First-principles data

Task: estimate the r2SCAN meta-GGA result for Hf5P6 [C2/m].
Answer: single-crystal elastic constant C11 217 GPa, single-crystal elastic constant C12 51.2 GPa, single-crystal elastic constant C13 74.7 GPa, single-crystal elastic constant C22 217 GPa, single-crystal elastic constant C23 72.6 GPa and single-crystal elastic constant C33 199 GPa

Task: estimate the r2SCAN meta-GGA result for BaRuIrAs<sub>2</sub> [I-4m2] (remark: metallic, and in good metals electrons carry most of the heat).
Answer: κ<sub>e</sub> (Wiedemann–Franz, 300 K) 16 W/m-K, ratio of bulk modulus to shear modulus 1.99, longitudinal speed of sound 4.13 km/s, transverse elastic wave velocity v<sub>t</sub> 2.27 km/s, mean sound speed 2.53 km/s, Debye temperature θ<sub>D</sub> 270 K and minimal lattice thermal conductivity (k<sub>min</sub>) 0.62 W/m-K

Q: What does HSE06, of the electrons alone, at long wavelengths give for beta-lithium metatitanate [C2/c]?
A: The Δn is 0.270 and the refractive index n is 2.014.

Q: What does DFT-LDA give for a neutral S-site vacancy (site 7 of 10) in ZrTi<sub>2</sub>Sn<sub>2</sub>S<sub>10</sub> [P3m1] (45-atom supercell, referenced to the pure elements) (remark: doubtful: it includes the strain energy of another functional's geometry)?
A: The defect formation enthalpy ΔH<sub>f</sub> is 1.69 eV.

Task: estimate the DFT-LDA result for a neutral Hf-site vacancy (site 2 of 3) in Hf<sub>5</sub>NbRu<sub>6</sub> [Immm] (24-atom supercell, referenced to the pure elements) (remark: doubtful: it includes the strain energy of another functional's geometry).
Answer: defect formation enthalpy ΔH<sub>f</sub> 3.99 eV

Q: What does r2SCAN meta-GGA give for Zr6C5 [C2/m]?
A: The cell volume per atom is 14.3 Å3/atom.

Q: What does r²SCAN with spin–orbit coupling give for K<sub>2</sub>TeBr<sub>2</sub>Cl<sub>4</sub> [I4/m]?
A: The electronic band gap at the r2SCAN+SOC level is 2.40 eV.

Q: What does HSE06 with spin–orbit coupling give for n-type conduction in Zn<sub>4</sub>P<sub>6</sub>N<sub>12</sub>Se [I-43m]?
A: The (PF/τ)_max (300 K) is 6.7 ×10¹⁰ W/(m K² s), the (PF/τ)_max (600 K) is 21 ×10¹⁰ W/(m K² s) and the (PF/τ)_max (900 K) is 36 ×10¹⁰ W/(m K² s).

Task: estimate the HSE06 hybrid DFT result for Ba₂HfTaS₆ [R-3m, rhombohedral].
Answer: theoretical energy band gap 0.20 eV

Task: estimate the DFT-LDA result for Ba2ScAuO4 [P4/mmm].
Answer: static dielectric constant 19.8

Q: What does HSE06 hybrid DFT give for C<sub>24</sub>H<sub>32</sub>CoN<sub>10</sub>O<sub>10</sub> [P-1]?
A: The theoretical energy band gap is 3.48 eV.

Q: What does r²SCAN with HSE06 band edges give for Er at the Ca position in Ca<sub>2</sub>Al<sub>2</sub>Hf<sub>2</sub>O<sub>9</sub> [Pbcn]?
A: The FWHM at 300 K of the luminescence from hole capture by a centre of charge 0 is 0.83 eV.